* Cu$_7$Ag [No. 69]: r²SCAN volume-normalized absorption cross section of a small nanosphere in water (400–700 nm) 29 μm²/μm³, volume-normalized absorption cross section of a small nanosphere in water (700–1350 nm) 1.0 μm²/μm³
* Rb$_3$LaF$_7$ [No. 8]: HSE06 magnitude of the largest F magnetic moment within atomic spheres 0.28 μ_B
* 1T-TiTe2 [P-3m1]: r2SCAN+rVV10 wavelength of the dip in R(λ) 620 nm, dip reflectance 32 %
* BaBi$_2$Se$_4$ (001) surface [No. 63], BaSe-terminated, with Se beneath, from the bulk band edges: HSE06 E$_{vac}$ − E$_{VBM}$ 4.84 eV
* Ca$_2$TiO$_4$ [No. 62]: r2SCAN shifted to the HSE06 gap refractive index at 589 nm for light polarized along a 1.82, b-axis refractive index at 589 nm 1.85, index of refraction for c-polarized light (589 nm) 1.88
* SrMg$_4$ZnIn$_2$ [No. 166]: r²SCAN plasma frequency 4.11 eV, square root of the mean-square Fermi velocity 7.26 ×10⁵ m/s, electrical resistivity times electron MFP 22.8 ×10⁻¹⁶ Ω m², smallest intraband plasma frequency 2.79 eV, largest principal value of ω$_p$ 4.63 eV, best-axis ρλ 19.0 ×10⁻¹⁶ Ω m²
* SrAgIn$_2$Sn [No. 107]: r²SCAN cell parameter a 4.657 Å, lattice parameter c 12.47 Å, ρ 6.679 g/cm3, mean nearest-neighbour (NN) spacing 2.924 Å
* Na$_3$Tl$_3$ZnBr$_8$ [No. 166]: r2SCAN+rVV10 distance to the convex hull 63 meV atom⁻¹, atomization energy per atom 2.85 eV atom⁻¹, ρ 4.91 g/cm3, E$_{form}$ (SOC) -1.217 eV atom⁻¹
* SrAl$_2$Te$_2$Se$_2$ [No. 66]: r2SCAN+rVV10 distance to the convex hull 27 meV atom⁻¹, atomization energy per atom 4.04 eV atom⁻¹, ρ 4.37 g/cm3, E$_{form}$ (SOC) -1.200 eV atom⁻¹
* CaCoSi$_2$ [No. 11]: r²SCAN DOS at the Fermi level 0.31 per eV per atom
* Nb$_2$RuB$_2$ [No. 127]: r²SCAN Nb 4d contribution to N(E$_F$) in states per eV per Nb atom 0.67, Ru 4d contribution to N(E$_F$) in states per eV per Ru atom 0.72, B 2p contribution to N(E$_F$) in states per eV per B atom 0.089
* K$_3$NpCl$_6$ [No. 14]: r2SCAN+rVV10 magnetic moment on the neptunium atom 3.68 μ_B
* Ba$_3$ThSe$_5$S$_2$ [No. 44]: r2SCAN+rVV10 electron effective mass m$_e$* along the a direction 0.45 m₀, electron effective mass m$_e$* along the c direction 0.87 m₀, electron effective mass along [010] 1.7 m₀
* yttrium [No. 166]: r²SCAN calculated band gap E$_g$ 0.00 eV; vs experiment: Y (phase not stated): band gap 0 eV (metallic, no gap)
* barium fluorotitanate [No. 225]: PBEsol G$_{VRH}$ 15.55 GPa, E$_{VRH}$ 41.85 GPa, elastic constant C$_{11}$ 114.0 GPa, elastic constant C$_{12}$ 10.69 GPa, elastic constant C$_{44}$ 4.82 GPa
* Mg3BeAl8O16 [P63mc]: r²SCAN (remark: signs depend on the cell's orientation) linear EO (Pockels) coefficient r$_{33}$ -0.11 pm/V, linear EO (Pockels) coefficient r$_{13}$ 0.06 pm/V, linear EO (Pockels) coefficient r$_{51}$ 0.04 pm/V
* C$_6$H$_{15}$N$_3$O$_{10}$P$_2$ [No. 4]: r2SCAN+rVV10 distance to the convex hull 99 meV atom⁻¹, atomization energy per atom 4.58 eV atom⁻¹, ρ 1.82 g/cm3
* CuGeSiP$_3$ [No. 8]: r²SCAN bulk elastic modulus 98 GPa
* ordered HgTe$_{0.5}$Se$_{0.25}$S$_{0.25}$ [No. 121]: r2SCAN with spin–orbit coupling (remark: The undoped crystal's own electrons and holes change the coefficient by 10 μV/K or more up to 10¹⁹ per cm³ at 300 K, up to 10²⁰ at 600 K and up to 10²⁰ at 900 K, and the second set's often at heavier doping and lower temperature too. Those values, of which some even have their sign reversed, hang on the gap, and on giving electrons and holes the same relaxation time. r2SCAN usually makes a gap too narrow. HSE06 gives these bands no gap) n$_i$ at 300 K 2.9e+18 cm^-3, n$_i$ at 600 K 1e+19 cm^-3, n$_i$ at 900 K 2.1e+19 cm^-3
* Pb3Si13 [R3m], +1.5% uniaxial strain along [0001]: PBEsol D(E) averaged from about 0.4 eV below to about 0.4 eV above E$_F$ 0.194 states/eV per atom, strain energy per atom 1.855 meV atom⁻¹, axial stress under uniaxial loading (tensile positive) 1.601 GPa
* Sc$_3$AlC$_4$ [No. 71]: r²SCAN smallest carbon–carbon separation d$_{min}$ 1.45 Å, closest Al–C contact distance 2.14 Å, closest Sc–C contact distance 2.33 Å
* Rb$_3$NaU$_2$Se$_6$ [No. 12]: r2SCAN+rVV10 size of the spin moment per uranium atom with spin-orbit interaction included 1.90 μ_B, net spin moment with SOC 3.77 μB per formula unit
* Zr$_2$Pt$_2$In [No. 127]: r²SCAN interband ε$_2$ at 0.5 eV 37, interband ε$_2$ at 0.75 eV 36, interband ε$_2$ at 1 eV 43, interband ε$_2$ at 1.25 eV 32, interband ε$_2$ at 1.5 eV 25, interband ε$_2$ at 2 eV 17
* schuetteite (trimercury dioxide sulfate) [No. 144]: r²SCAN ΔH$_f$ -0.89 eV atom⁻¹; vs experiment: Hg3O2(SO4) (schuetteite, P3121): formation enthalpy -932.4 kJ/mol, or -0.9664 eV/atom (298.15 K)